compound, space group, case, theory, result
trigonal LiSr₂TcH₆ (lithium strontium technetium hydride), "P3̄m1, #164", -, DFT-HSE06, calculated electronic band gap 2.78 eV
R32 Ni3Se2(10-11) on F-43m VFeSb(110), -, -, r²SCAN+rVV10, shortest nearest-neighbor distance across the interface 2.32 Å; potential step due to the interface dipole 0.49 eV
chalcopyrite CuAlSe₂, "I4̄2d, #122", Se on the Al site, DFT-HSE06, charge-state transition level (2-/3-) referenced to the VBM 2.06 eV; charge-state transition level (2-/3-) under the CBM 0.22 eV
rhombohedral FeCoBe₈AlSi, "R3m, #160", -, DFT-r2SCAN, net magnetization 0.00 Bohr magnetons per atom